r2SCAN+rVV10 run on HoICl2 (space group C2/m, #12) finished: compression modulus = 14 GPa